r²SCAN with HSE06 band edges predicts that a nitrogen substitutional on sulfur in AgCd<sub>2</sub>AlS<sub>4</sub> [I-42m, #121] (growth conditions giving the lowest defect formation energy) has a formation energy in the +2 charge state with the Fermi level at the valence band maximum of 3.39 eV, a formation energy in the 0 charge state with the Fermi level at the valence band maximum of 3.43 eV and a formation energy in the -1 charge state with the Fermi level at the valence band maximum of 4.33 eV.
r²SCAN+rVV10 predicts that AuPuBr<sub>4</sub> [C2/c, #15] has a size of the spin moment per plutonium atom with spin-orbit interaction included of 4.64 μB.
r²SCAN gives Pd<sub>8</sub>CuTe<sub>2</sub> [Immm, #71] a N(E<sub>F</sub>) of 0.38 per eV per atom.
GGA-PBEsol gives SrSb<sub>3</sub> [C2/m, #12] a lowest zone-center optical phonon frequency (negative if imaginary) of 27.88 cm⁻¹.
PET-OMat-S (machine-learned potential) predicts that Ag2Fe3Ge [R-3m] (remark: not the ground state; without LO-TO splitting) has an ω<sub>max</sub>(Γ) of 326 cm⁻¹.
diffusion Monte Carlo on cohesion (with LDA's fixed nodes) gives Ba<sub>2</sub>PI [R-3m, #166] a diffusion Monte Carlo cohesive energy of 3.89 eV per atom.
r²SCAN gives Y<sub>5</sub>AlS<sub>4</sub> [I4/m, #87] a main component V<sub>zz</sub> of the EFG tensor at Al of 0.66 ×10²¹ V/m², an electric field gradient asymmetry η at the aluminum nucleus of 0.00, an absolute value of the nuclear quadrupole coupling constant of aluminum of 2.34 MHz, a highest-frequency Al NQR line of 0.703 MHz, a main component V<sub>zz</sub> of the EFG tensor at S of -0.79 ×10²¹ V/m² and an electric field gradient asymmetry η at the sulfur nucleus of 0.82.
r²SCAN gives BaPdV<sub>2</sub>O<sub>8</sub> [P-3, #147] a Ba root mean square displacement (1D RMSD) at 298 K of 0.108 angstrom, a Pd root mean square displacement (1D RMSD) at 298 K of 0.069 angstrom, a V root mean square displacement (1D RMSD) at 298 K of 0.077 angstrom and an O root mean square displacement (1D RMSD) at 298 K of 0.105 angstrom.
r²SCAN+rVV10 predicts that amorphous Ba34Zr8Te58 oxide (remark: a learned potential made the glass; this method failed its lab check; its conductivities tend to be low) has a thermal conductivity at 300 K from Allen-Feldman theory of 0.394 W/(m K) and a thermal diffusivity a (T = 300 K) of 0.215 mm²/s.
r²SCAN gives Rb2LiCuH4 [Fddd] an electron mass parallel to the a-axis of 0.34 m_0, an electron effective mass m<sub>e</sub>* along the b direction of 0.51 m_0 and an effective mass of electrons along the crystallographic c axis of 0.58 m_0.
r²SCAN+rVV10 gives Sc<sub>3</sub>Se<sub>5</sub> [C2/m, #12] a density of 4.51 g/cc, a formation energy with respect to competing phases of 110 meV atom⁻¹, an E<sub>coh</sub> of 5.01 eV per atom and a DOS at E<sub>F</sub> of 0.40 per eV per atom.
r²SCAN gives Li<sub>3</sub>BaYMg<sub>2</sub>Sb<sub>4</sub> [P3m1, #156] a calculated energy band gap of 0.56 eV.
r²SCAN+rVV10 predicts that Ca<sub>2</sub>YSe<sub>3</sub> [P-3m1, #164] has a wavelength of the dip in reflectivity of 590 nm and a reflectivity at the dip of 4 %.
GGA-PBEsol predicts that MgTlBiCl<sub>6</sub> [P312, #149] (biaxial ε<sub>∥</sub> = +1.2%, (11-20) plane) has a lowest zone-center optical phonon frequency (negative if imaginary) of 29.93 cm⁻¹, an average high-frequency dielectric constant of 3.537 and a n<sub>∞</sub> (orientational average) of 1.881.
r²SCAN predicts that SbSe2 [C2/m] (carriers: holes, level: amset, length: 16, thickness: 5, oxide: 1, gates: 2, supply: 0.7, off: -8, permittivity: 11.1) has a hole mobility along the channel of 166 cm²/(V s) and a POP scattering rate for channel holes of 65.6 per ps.
r²SCAN predicts that an Y<sub>2</sub>Co<sub>2</sub>Cu(101) slab [Immm, #71] (outermost layer a half-occupied layer of Cu, subsurface Y) has a γ<sub>surf</sub> of 1.54 J/m2.
r²SCAN+D3(BJ)-ATM predicts that CaMg<sub>8</sub>Pd<sub>4</sub> [C2/m, #12] has an average DOS within approximately ±0.4 eV of the Fermi level of 0.408 states/eV per atom.
r²SCAN predicts that ZrNi<sub>12</sub>Al<sub>3</sub> [P4/mmm, #123] has a μ_0M_s of 0.15 T and a spin polarization ratio at the Fermi level of -71 %.
r²SCAN+rVV10 gives Na2U2HfSe6 [C2/m] a shortest Hf–Se bond length of 2.70 angstrom, a shortest U–Se bond length of 2.91 angstrom and a shortest Na–Se bond length of 2.96 angstrom.
r²SCAN predicts that Sc<sub>2</sub>Ir<sub>6</sub>C [Fm-3m, #225] has an intraband plasma frequency of 4.77 eV, a r.m.s. Fermi speed of 6.11 ×10⁵ m/s and a product of resistivity and mean free path of 13.5 ×10⁻¹⁶ Ω m².
rev-vdW-DF2 gives Hf<sub>8</sub>C<sub>3</sub>N<sub>4</sub> [C2/m, #12] an average DOS within approximately ±0.4 eV of the Fermi level of 0.242 states/eV per atom.
r²SCAN+rVV10 shifted to the HSE06 gap gives alpha-BeBr<sub>2</sub> a long-wavelength refractive index of 1.79, a high-frequency dielectric constant ε<sub>∞</sub> of 3.20, a RI at 589 nm of 1.81, a double refraction at long wavelengths of 0.056, a Δn(589 nm) of 0.059 and an Abbe number V<sub>d</sub> of 43.
r²SCAN+rVV10 predicts that a film of Pm-3m MgAu(110) on P4/nmm SmSF(001) has a shortest interfacial contact distance of 2.51 angstrom and an interface dipole barrier of -0.690 eV.
r²SCAN gives Ba<sub>2</sub>Au<sub>3</sub>Zn<sub>4</sub>Ga [P-4m2, #115] a main component V<sub>zz</sub> of the EFG tensor at Ba of 0.72 ×10²¹ V/m², an electric field gradient asymmetry η at the barium nucleus of 0.73, an absolute value of the nuclear quadrupole coupling constant of barium of 4.14 MHz, a highest-frequency Ba NQR line of 2.24 MHz, a main component V<sub>zz</sub> of the EFG tensor at Ga of -5.54 ×10²¹ V/m² and an electric field gradient asymmetry η at the gallium nucleus of 0.00.